DFT results

## As1 In2 Sb1 (#123)
HSE06 results
unit cell volume: 102.3 Å³
number of formula units Z: 1

## Ag1 Cd1 F3 (#221)
LDA results
unit cell volume (5 atoms): 74.98 Å³

## VNiSi (P-62m)
SevenNet-l3i5 (machine-learned potential) results
remark: not the ground state
unit cell volume: 109.8 Å³
number of atoms in the cell: 9

## Sr3Zn (P4/mmm)
HSE06 results
unit cell volume: 172.2 Å³
number of formula units Z: 1